Computed values

According to r2SCAN+U, a disordered solid solution of LaTixRh1−xO3 (x = 0.25) in Pnma, No. 62 has a mixing enthalpy of -25.2 meV/atom, an interaction parameter Ω of -0.673 eV per shared site, a net spin magnetic moment per atom of 0.00 μB per atom, a ρ of 7.28 g/cc and a relative excess volume V^E/V_Vegard of 0.4 %. According to r²SCAN, ordered Ba0.5Ca0.5IrN in P-4m2, No. 115 has a Re(ε) at 633 nm of -1.8 and an Im(ε) at 633 nm of 4.6. At the r²SCAN level, ZrNb(PO4)3 in R3c shows a band center of the strongest IR absorption of 906 cm-1, an IIR of the strongest band of 6341 km/mol, a total IR intensity of 26527 km/mol and a maximum polar LO phonon wavenumber of 1266 cm-1. At the r2SCAN+rVV10 level, the (10-10) surface of hexagonal antiperovskite Ba3SbN in P63/mmc (ending in Sb over Ba) shows an azimuthally averaged tensile surface stress of 0.2 N/m. According to r²SCAN, Zr5Si3 on CdZnTe2(001) has an interface energy per unit area of 0.349 J/m². At the r2SCAN+rVV10 level, C25H31O2Rh in P1 shows a minimum hydrogen–carbon bond distance d_min of 1.08 Å, a minimum carbon–oxygen bond distance d_min of 1.27 Å, a closest C–C contact distance of 1.38 Å and a minimum rhodium–oxygen bond distance d_min of 2.03 Å. At the HSE06 with spin–orbit coupling level, n-type carriers in Ag2ZnSiSe4 in I-4, No. 82 shows a Seebeck coefficient at 900 K and a carrier concentration of 1e+18 cm⁻³ of -400 uV/K, a Seebeck coefficient at 900 K and a carrier concentration of 1e+19 cm⁻³ of -211 uV/K and a Seebeck coefficient at 900 K and a carrier concentration of 1e+20 cm⁻³ of -74 uV/K. According to r²SCAN, La2Rh3 in Fdd2, No. 43 has a number of 5d electrons per lanthanum atom in filled states of 2.1, a La 5d-band center vs. EF (occupied states) of -2.35 eV, a number of 4f electrons per lanthanum atom in filled states of 0.2, a La 4f-band center vs. EF (occupied states) of -1.81 eV, a number of 4d electrons per rhodium atom in filled states of 8.3 and a Rh 4d-band center vs. EF (occupied states) of -2.31 eV. According to r2SCAN+rVV10, BiAsS3 in Pnma, No. 62 has an energy above hull (E_hull) of 45 meV/atom, a cohesive energy Ec of 3.24 eV per atom, a ρ of 5.09 g/cc and an E_form (SOC) of -0.202 eV per atom. According to HSE, AgCS3 in R-3c has an electronic density of states near the Fermi level (within about 0.2 eV) of 0.303 states/eV per atom. At the r²SCAN level, Mg8InSn4 in Pm-3m shows a formation enthalpy of -0.16 eV per atom. According to r2SCAN+rVV10, K4ScPa3Te8 in R-3m, No. 166 has an energy above hull (E_hull) of 14 meV/atom, a cohesive energy Ec of 4.26 eV per atom, a ρ of 5.76 g/cc and an E_form (SOC) of -1.219 eV per atom.